DFT results

* Na<sub>3</sub>Ni<sub>2</sub>Al<sub>3</sub>Si<sub>14</sub> in R-3m: hybrid DFT (HSE06) magnetization M 0.00 Bohr magnetons per atom
* cubic Ge(110)/cubic Si(110), fit 3: r2SCAN+rVV10 work of separation 3.22 J m⁻², smallest atom-to-atom distance between the two slabs 2.39 Å
* BiMnS<sub>2</sub>Br in C2/m: DFT (r2SCAN) mean force-constant self-term for Bi 109 N/m, mean force-constant self-term for Mn 63 N/m, mean force-constant self-term for S 103 N/m, mean force-constant self-term for Br 51 N/m
* C12H8Ag2FeN8 in C2/c, 57Fe Mössbauer spectrum: r2SCAN+rVV10 Fe IS vs. α-Fe 0.30 mm/s, quadrupole splitting (QS) at the Fe site 0.70 mm/s, EFG V<sub>zz</sub> (Fe) 3.68 ×10²¹ V/m², η<sub>Q</sub>(Fe) 0.96
* Y<sub>3</sub>MnAl<sub>3</sub>Si<sub>2</sub> in P-62m: DFT (r2SCAN) average volume per atom 19.4 Å^3/atom
* TiNi<sub>6</sub>Sb in P4/mmm: MACE-MPA-0 (machine-learned potential) average volume per atom 12.4 Å^3/atom
* TlNb(AsO<sub>4</sub>)<sub>2</sub> in P-3m1: DFT (r2SCAN) EFG V<sub>zz</sub> (Tl) 5.82 ×10²¹ V/m², η<sub>Q</sub>(Tl) 0.00, EFG V<sub>zz</sub> (Nb) 0.94 ×10²¹ V/m², η<sub>Q</sub>(Nb) 0.00, absolute value of the nuclear quadrupole coupling constant of niobium 7.31 MHz, highest ν<sub>NQR</sub>(Nb) 1.22 MHz
* Zr<sub>3</sub>RhGa<sub>3</sub>Ge<sub>2</sub> in P-62m: DFT (r2SCAN) volume-normalized absorption cross section of a small nanosphere in water (400–700 nm) 10 μm²/μm³, volume-normalized absorption cross section of a small nanosphere in water (700–1350 nm) 4.5 μm²/μm³
* NiFe<sub>3</sub>O<sub>5</sub>F in C2: r2SCAN+U average volume per atom 10.3 Å^3/atom
* ScZrSi2As2 in P4mm: DFT-PBEsol average volume per atom 17.7 Å^3/atom
* Zr<sub>5</sub>C<sub>3</sub>N<sub>2</sub> in R-3m: DFT (r2SCAN) ε<sub>1</sub> at 633 nm 1.1, ε<sub>2</sub> at 633 nm 4.4
* GeSe<sub>2</sub> in Fdd2: DFT (r2SCAN) (remark: signs depend on the cell's orientation) NLO coefficient d31 -42.9 pm/V, NLO coefficient d32 15.6 pm/V, NLO coefficient d33 -13.5 pm/V
* Pd<sub>6</sub>Te<sub>5</sub>S in R32: DFT (r2SCAN) formation enthalpy -0.32 eV per atom
* Ca2Zn2Al in C2/m: DFT (r2SCAN) ε<sub>1</sub> at 633 nm -11, ε<sub>2</sub> at 633 nm 14
* CoSb<sub>2</sub>O<sub>6</sub> in P4<sub>2</sub>/mnm: DFT (r2SCAN) unit-cell parameter a 4.665 Å, cell parameter along the c axis 9.340 Å [measured: a = 4.649, c = 9.276 Å (trirutile)]
* SrLa3Zn4 in P4/mmm: DFT (r2SCAN) bulk modulus 44 GPa